half-Heusler NdPdBi, conduction electrons by r²SCAN with spin–orbit coupling (remark: The undoped crystal's own electrons and holes change the coefficient by 10 μV/K or more up to 10¹⁹ per cm³ at 300 K, up to 10²⁰ at 600 K and up to 10²⁰ at 900 K, and the second set's often at heavier doping and lower temperature too. Those values hang on the gap, and on giving electrons and holes the same relaxation time. In the DFT code and without spin-orbit coupling, HSE06 gives these bands a gap of 0.35 eV) → Seebeck coefficient at 900 K (doping 1e+18 per cm³) -24 μV/K, Seebeck coefficient at 900 K (doping 1e+19 per cm³) -42 μV/K, Seebeck coefficient at 900 K (doping 1e+20 per cm³) -174 μV/K, Seebeck coefficient at 900 K (doping 1e+21 per cm³) -126 μV/K
Hf2Ni2InSb in I-42d by r²SCAN with spin–orbit coupling → valence split off energy 0.10 eV, valence spin splitting 0.00 meV, conduction spin splitting 0.00 meV
AlB2P2As in Imm2, +1% biaxial strain in the (100) plane, other dimensions held by hybrid DFT (HSE06) → calculated smallest direct gap 0.997 eV, energy relative to the unstrained cell 3.154 meV/atom, mean in-plane stress, positive in tension 3.279 GPa
Y2ZrS5 in No. 62, at a temperature of 600 K by DFT (r2SCAN) → cubic forces at classical thermal displacements percent of harmonic 22, four phonon percent of heat carrying phonons scattering 6, tunnelling percent of conductivity 23
CoPt2 in No. 71 by DFT-PBEsol → net magnetic moment 0.86 μB per atom
Sr3Ga2GeSi in No. 44 by DFT (r2SCAN) → nearest neighbours (Ga–Ga) 2.44 Å, nearest neighbours (Ga–Si) 2.50 Å, nearest neighbours (Ga–Ge) 2.54 Å, nearest neighbours (Sr–Ga) 3.27 Å, nearest neighbours (Sr–Ge) 3.29 Å
NbGaGe in No. 63 by DFT (r2SCAN) → permittivity at 633 nm (ε1) 17, permittivity at 633 nm (ε2) 22
SrCaV(PO4)2 in No. 2 by r²SCAN+U → mean electron effective mass 0.74 electron masses